According to r2SCAN+rVV10, Bi2ZnBa (space group I4/mmm) has a magnetic moment per formula unit of 0.00 μB.
According to v2-sregTM, NiSrO2 (space group P4/mmm) (remark: another spin order may be lower) has a magnetic moment per formula unit of 0.55 μB.
At the r²SCAN level, Nb6InS8 (space group P-6) shows a magnetic moment per formula unit of 0.00 μB.
According to r2SCAN+rVV10, half-Heusler PtHoSb (remark: 4f moments left out) has a magnetic moment per formula unit of 0.00 μB.